DFT results

formula; symmetry; theory; result
CuMg2AlTe4; I-4; HSE06+D3; net magnetic moment 0.00 μB/formula unit
triclinic Be₁₆Ge₈Si₈SbP₃₁; P1, no. 1; r²SCANh; net magnetic moment per f.u. 0.00 μB
rhombohedral Mg₄SrSe₅; R3̄m, no. 166; DFT (r2SCAN); total spin moment 0.00 μB per formula unit
tetragonal Zn₄Mn₂As₂Te₃; I4̄m2, no. 119; r²SCAN+rVV10; total moment μ_tot 0.00 μB per formula unit